crystal & symmetry & method & result \\
\hline
tetragonal TaMoC & P4/nmm & PBEsol + SOC & Δ$_{SC}$ 1.9 meV; relative spread of the superconducting gap 36 %; London magnetic penetration depth 47 nm; superconducting coherence length 29 nm; Sommerfeld constant γ including the electron-phonon factor (1 + λ) 8.6 mJ/(K² mol of formula units); Fermi-level density of states g(E$_F$) summed over spin 0.63 per eV per atom \\
Zr2CuSb3 & P-4m2 & PBEsol + SOC & Δ$_{SC}$ 0.060 meV; London magnetic penetration depth 69 nm; superconducting coherence length 990 nm; Sommerfeld constant γ including the electron-phonon factor (1 + λ) 12 mJ/(K² mol of formula units); Fermi-level density of states g(E$_F$) summed over spin 0.59 per eV per atom; unscreened plasma frequency 3.4 eV \\